DFT results

Task: estimate the DFT-r2SCAN result for Pd3Nb in P63/mmc, #194.
Answer: unit-cell volume (Z = 2) 122.4 Å³

Q: What does DFT-PBE give for Nb2Gd3B10 in P6/mmm, #191?
A: The unit cell volume is 163.4 Å³ and the number of formula units Z is 1.

Task: estimate the PET-OMat-S (machine-learned potential) result for Al2AgCo in P4/mmm, #123.
Answer: unit cell volume 56.29 Å³ and number of atoms in the cell 4

Task: estimate the DFT-r2SCAN result for Pt6Y2Si in R-3m, #166.
Answer: cell volume V (hexagonal axes, 27 atoms) 474.8 Å³

Q: What does r2SCAN+rVV10 give for PbSnSe3 in Pnma?
A: The unit cell volume (Z = 4) is 537.2 Å³.

Q: What does PET-OMat-S (machine-learned potential) give for Ni2MgCa2 in Immm, #71?
A: The unit cell volume (Z = 2) is 209.0 Å³ and the volume per atom is 20.90 Å³.

Q: What does DFT-r2SCAN give for α-Gd?
A: The unit-cell volume (2 atoms) is 68.00 Å³.

Task: estimate the DFT-PBEsol result for TaCrIr10 in C2/m.
Answer: cell volume V 337.8 Å³ and number of formula units Z 2

Q: What does PET-OMAD-S+D3(BJ) (machine-learned potential) give for W4S7Te in P3m1, #156?
A: The cell volume is 207.1 Å³ and the number of formula units Z is 1.

Task: estimate the MACE-MPA-0 (machine-learned potential) result for PbIrScMg in F-43m, #216.
Answer: unit cell volume (16 atoms) 305.1 Å³ and volume per atom 19.07 Å³

Task: estimate the DFT-r2SCAN result for Ba5Nb2O10 in Cmc21.
Answer: cell volume (68 atoms) 1166 Å³ and volume per atom 17.15 Å³

Q: What does DFT-PBEsol give for Ru2CoO4 in Fd-3m, #227 (remark: doubtful)?
A: The volume of the unit cell is 578.0 Å³ and the number of formula units Z is 8.

Task: estimate the DFT-r2SCAN result for ZnNi2La3 in P21/c, #14.
Answer: cell volume (Z = 4) 553.0 Å³ and volume per atom 23.04 Å³

Task: estimate the PET-OMat-S (machine-learned potential) result for Zn2ScLiO4 in P4/mmm, #123.
Answer: cell volume V (Z = 1) 89.33 Å³

Q: What does DFT-PBEsol give for AgSr2LaSe4 in P2/m?
A: The conventional cell volume is 220.9 Å³ and the number of atoms in the cell is 8.

Task: estimate the DFT-r2SCAN result for SnNi2Lu2 in Immm, #71.
Answer: volume of the unit cell (Z = 2) 186.5 Å³